[hybrid DFT (HSE06)] Sr2UMgO6 in Fm-3m, #225: volume of the unit cell (Z = 4) = 552.8 Å³
[rev-vdW-DF2] AgAuF4 in P4/mbm, #127: volume of the conventional unit cell = 181.0 Å³, number of atoms in the cell = 12
[r²SCAN+D3(BJ)] C16H10CdN4O2 in P-1: volume of the conventional unit cell = 330.3 Å³, number of atoms in the cell = 33
[PET-MAD-S 1.6 (machine-learned potential)] BaAl4 in I4/mmm: cell volume V (Z = 2) = 236.0 Å³
[r²SCAN+U] Li4Cr5Ti3O16 in P2, #3: unit cell volume = 284.5 Å³, number of atoms in the cell = 28, volume per atom = 10.16 Å³
[DFT (PBEsol)] Ag5Sn in R32, #155: unit-cell volume (hexagonal axes) = 316.4 Å³, number of atoms in the cell = 18
[DFT (PBEsol)] TaPd6Al in P4/mmm: unit cell volume = 116.8 Å³, number of atoms in the cell = 8, volume per atom = 14.60 Å³
[HISS+SOC] SrBeSbH in P3m1: volume of the unit cell (4 atoms) = 75.81 Å³, volume per atom = 18.95 Å³
[DFT (r2SCAN)] HfNb3O8 in Pmmm, #47: cell volume (12 atoms) = 143.9 Å³
[DFT (r2SCAN)] LiBiF6 in R-3: volume of the conventional unit cell (hexagonal axes) = 302.5 Å³, number of atoms in the cell = 24
[DFT (PBE)] LiHo4Fe4Cu3 in P63mc, #186: unit cell volume = 431.3 Å³, number of atoms in the cell = 24, volume per atom = 17.97 Å³
[r²SCAN+D3(BJ)] C4H6N6O3 in C2/c: unit cell volume (Z = 4) = 713.4 Å³, volume per atom = 9.387 Å³